DFT results

We ran DFT-r2SCAN on BaCr2H6 in Cmmm and found that its spacing between the uppermost valence band and the next one of like spin is 0.42 eV.
When Mn1 O3 Zn1 in Pnma, orthorhombic is calculated with r²SCAN+U, the ⟨q$_{Bader}$⟩(Zn) is 1.34 e, the ⟨q$_{Bader}$⟩(Mn) is 2.01 e and the ⟨q$_{Bader}$⟩(O) is -1.12 e.
We ran DFT-r2SCAN on Ac1 Mo1 O6 Pa1 in Pc, monoclinic and found that its spontaneous magnetization is 0.20 T.
We ran DFT-r2SCAN on P1 Pd1 Pt1 in Pnma, orthorhombic and found that its orbital-resolved DOS at E$_{F}$ for Pd 4d (eV⁻¹ per Pd atom) is 0.25, its orbital-resolved DOS at E$_{F}$ for Pt 5d (eV⁻¹ per Pt atom) is 0.26 and its orbital-resolved DOS at E$_{F}$ for P 3p (eV⁻¹ per P atom) is 0.30.
When As7 In1 Se12 in Pc, monoclinic is calculated with r²SCAN+rVV10, the total magnetic moment per atom is 0.00 Bohr magnetons per atom.
When Bi1 Mg4 Ni1 in Immm, orthorhombic is calculated with DFT-r2SCAN, the cell volume per atom is 21.6 Å³ per atom.
We ran DFT-r2SCAN on Cs2 Cu3 F12 La1 in R$\bar{3}$m, rhombohedral and found that its theoretical energy gap for the semiconducting spin direction is 4.57 eV.
We ran r²SCAN's bands with HSE06's correction to the gap (without spin-orbit coupling) on zinc-blende magnesium selenide (temperature: 300, carriers: electrons, doping: 19) and found that its theoretical energy gap E$_{g}$ of the underlying band structure is 3.64 eV.
We ran DFT-r2SCAN on Bi1 Na3 O9 Ta2 in P$\bar{3}$m1, trigonal and found that its heat of formation is -2.28 eV per atom.
When SrCaPd4Sn2 in P-6m2 is calculated with DFT-r2SCAN, the CIELAB lightness is 74, the colour parameter a* is 1, the colour coordinate b* is 15 and the CIELAB chroma C* is 15.
We ran DFT-r2SCAN on amorphous Co62P25B13 (remark: a learned potential made the glass; this method failed its lab check) and found that its lattice thermal conductivity κ$_{L}$ at 300 K is 0.75 W m⁻¹ K⁻¹.
When defect chalcopyrite cobalt thiogallate is calculated with r²SCAN and PBEsol+U, the clamped-ion dielectric permittivity ε(∞) is 6.96, the ionic permittivity is 2.50, the index of refraction is 2.64, the birefringence is 0.068, the R (below E$_{g}$) is 0.203 and the α$_{el}$ is 23.0 Å³ per formula unit.
When Au3 Ga4 Pd1 Sr2 in P$\bar{4}$m2, tetragonal is calculated with DFT-r2SCAN, the heat of formation is -0.68 eV per atom.
We ran DFT-HSE06 on Br4 Cd1 Sn1 in C2/m, monoclinic and found that its theoretical energy band gap is 2.96 eV.
When amorphous Ti-doped GeO2 (14 cation % Ti) is calculated with r²SCAN+rVV10 (remark: a learned potential made the glass), the dens. is 3.56 g/cm3.
We ran r²SCAN+rVV10 on C$_{16}$H$_{17}$ClO$_{2}$Sn in Cc, monoclinic and found that its theoretical energy band gap is 4.64 eV.
We ran r²SCAN+rVV10 on Pm-3n V3Si(100) on R-3 TiNb3O6(11-20) and found that its shortest film–substrate distance is 1.92 Å and its interface dipole is -0.93 eV.
We ran r²SCAN+rVV10 on amorphous Sb32Ge5Se63 (remark: a learned potential made the glass; its conductivities tend to be high) and found that its Cahill–Pohl κ$_{min}$ at 300 K is 0.27 W m⁻¹ K⁻¹, its high-temperature amorphous limit of thermal conductivity (Cahill–Pohl) is 0.27 W m⁻¹ K⁻¹, its v$_{L}$ is 2.30 km s⁻¹ and its transverse acoustic velocity is 1.23 km s⁻¹.
We ran r²SCAN+rVV10 on Ir1 Se4 W1 in Cm, monoclinic and found that its minimum tungsten–selenium bond distance d$_{min}$ is 2.41 Å and its minimum iridium–selenium bond distance d$_{min}$ is 2.48 Å.
When a 2D sheet of Ta1 Te3 in P2$_{1}$/m, monoclinic (N = 2 layers) is calculated with rVV10, the WF is 4.59 eV.
We ran DFT-HSE06 on O6 Rb1 V1 W1 in P312, trigonal and found that its theoretical energy band gap is 3.11 eV.
We ran r²SCAN+rVV10 with HSE06 band edges on Pbcm PbO(100) on Pnma GdGaO3(110) (remark: 4f levels left out) and found that its valence-band edge of PbO above that of GdGaO$_{3}$ is 1.67 eV and its conduction-band edge of PbO above that of GdGaO$_{3}$ is -1.25 eV.
We ran DFT-PBEsol on Sb1 Sc5 Sn2 in I4/mcm, tetragonal and found that its density of states within about 0.4 eV of the Fermi energy is 1.142 states/eV per atom.
When Al2 Br8 Rh1 in C2/m, monoclinic is calculated with r²SCAN+rVV10, the effective mass of holes at an angle of 18° to [10$\bar{1}$] is 49 m0.